DFT results

At the r²SCAN with HSE06 band edges level, Al<sub>Zn</sub> in Zn<sub>4</sub>O(AsO<sub>4</sub>)<sub>2</sub> in P2<sub>1</sub>/c (Wyckoff position 4e (0.4, 0.02, 0.85), at the chemical potential limit most favorable to the defect) shows a formation energy with Fermi level at valence band top (charge +1) of -1.99 eV and a formation energy with Fermi level at valence band top (charge -1) of 4.97 eV.
According to r²SCAN with HSE06 band edges, Ba<sub>Rb</sub> in RbGaCr<sub>2</sub>O<sub>8</sub> in C2/m (reservoirs: phases into which the host would decompose) (remark: further charges may be stable) has a formation energy with Fermi level at valence band top (charge +1) of -1.61 eV and a formation energy with Fermi level at valence band top (charge 0) of 0.96 eV.
At the r²SCAN with HSE06 band edges level, C on As's site in ZnAs2 in P21/c (site 4e at 0.07 0.74 0.89, in the growth that favours it most) shows a formation energy with Fermi level at valence band top (charge 0) of 2.57 eV and a formation energy with Fermi level at valence band top (charge -1) of 2.64 eV.
According to r²SCAN with HSE06 band edges, Y<sub>i</sub> in YBiO<sub>3</sub> in R3c (growth conditions giving the lowest defect formation energy) has a formation energy with Fermi level at valence band top (charge +3) of -2.29 eV, a formation energy with Fermi level at valence band top (charge +2) of 0.40 eV and a formation energy with Fermi level at valence band top (charge +1) of 3.20 eV.
According to r²SCAN with HSE06 band edges, Tm<sub>Ca</sub> in Ca<sub>2</sub>BiGaO<sub>6</sub> in P2<sub>1</sub>/c (reservoirs: phases into which the host would decompose) (remark: further charges may be stable) has a formation energy with Fermi level at valence band top (charge +1) of -1.59 eV and a formation energy with Fermi level at valence band top (charge 0) of 1.14 eV.
According to r²SCAN with HSE06 band edges, Cl on O's site in MgO2 in Pa-3 (in equilibrium with the phases into which the crystal would decompose) has a formation energy with Fermi level at valence band top (charge +1) of 1.59 eV, a formation energy with Fermi level at valence band top (charge 0) of 3.62 eV and a formation energy with Fermi level at valence band top (charge -1) of 7.01 eV.
At the r²SCAN with HSE06 band edges level, N<sub>S</sub> in AgCu<sub>2</sub>PS<sub>4</sub> in Pmn2<sub>1</sub> (Wyckoff position 2a at (0, 0.13, 0.59), chemical potentials most favourable to the defect) (remark: further charges may be stable) shows a formation energy with Fermi level at valence band top (charge +1) of 3.23 eV, a formation energy with Fermi level at valence band top (charge 0) of 2.26 eV and a formation energy with Fermi level at valence band top (charge -1) of 2.70 eV.
At the r²SCAN with HSE06 band edges level, K<sub>Ba</sub> in Ba<sub>3</sub>SrSb<sub>2</sub>O<sub>9</sub> in P-1 (2i site at (0.36, 0.68, 0.6), under the growth conditions most favorable for the defect) (remark: further charges may be stable) shows a formation energy with Fermi level at valence band top (charge +1) of 1.23 eV, a formation energy with Fermi level at valence band top (charge 0) of 1.15 eV and a formation energy with Fermi level at valence band top (charge -1) of 2.35 eV.
According to r²SCAN with HSE06 band edges, Li<sub>Cd</sub> in Mg<sub>2</sub>CdO<sub>3</sub> in P-3m1 (growth conditions giving the lowest defect formation energy) has a formation energy with Fermi level at valence band top (charge +1) of 0.84 eV, a formation energy with Fermi level at valence band top (charge 0) of 1.19 eV and a formation energy with Fermi level at valence band top (charge -1) of 1.87 eV.
According to r²SCAN+rVV10 with HSE06 band edges, Te on P's site in zinc-blende InP in F-43m (in the growth that favours it most) (remark: further charges may be stable) has a formation energy with Fermi level at valence band top (charge +1) of -0.57 eV and a formation energy with Fermi level at valence band top (charge 0) of 0.84 eV.
At the r²SCAN with HSE06 band edges level, H<sub>i</sub> in SrCu<sub>2</sub>GeSe<sub>4</sub> in Ama2 (growth conditions giving the lowest defect formation energy) shows a formation energy with Fermi level at valence band top (charge +1) of 1.03 eV, a formation energy with Fermi level at valence band top (charge 0) of 2.37 eV and a formation energy with Fermi level at valence band top (charge -1) of 2.76 eV.
At the r²SCAN with HSE06 band edges level, V on Ga's site in Ga2Si2O7 in P21/c (in the growth that favours it most) shows a formation energy with Fermi level at valence band top (charge +2) of -3.63 eV, a formation energy with Fermi level at valence band top (charge +1) of -2.65 eV and a formation energy with Fermi level at valence band top (charge -1) of 5.47 eV.
At the r²SCAN with HSE06 band edges level, N<sub>i</sub> in magnesium germanium nitride (MgGeN<sub>2</sub>) in Cm (reservoirs: phases into which the host would decompose) shows a formation energy with Fermi level at valence band top (charge +3) of 3.29 eV, a formation energy with Fermi level at valence band top (charge +2) of 2.72 eV, a formation energy with Fermi level at valence band top (charge +1) of 2.98 eV, a formation energy with Fermi level at valence band top (charge 0) of 3.88 eV and a formation energy with Fermi level at valence band top (charge -1) of 5.81 eV.
According to r²SCAN+rVV10 with HSE06 band edges, Cd<sub>Te</sub> in cadmium telluromolybdate (CdMoTeO<sub>6</sub>) in P-42<sub>1</sub>m (growth conditions giving the lowest defect formation energy) has a formation energy with Fermi level at valence band top (charge 0) of 3.77 eV, a formation energy with Fermi level at valence band top (charge -1) of 5.82 eV and a formation energy with Fermi level at valence band top (charge -2) of 7.20 eV.
According to r²SCAN with HSE06 band edges, Pb on Tl's site in TlTaS3 in Pnma (in the growth that favours it most) has a formation energy with Fermi level at valence band top (charge +1) of -0.75 eV, a formation energy with Fermi level at valence band top (charge 0) of 0.34 eV and a formation energy with Fermi level at valence band top (charge -1) of 1.97 eV.
At the r²SCAN with HSE06 band edges level, Sb vacancy in CoSbS in Pbca (in the growth that favours it most) (remark: further charges may be stable) shows a formation energy with Fermi level at valence band top (charge +1) of 2.03 eV, a formation energy with Fermi level at valence band top (charge 0) of 2.28 eV, a formation energy with Fermi level at valence band top (charge -1) of 2.37 eV and a formation energy with Fermi level at valence band top (charge -2) of 2.90 eV.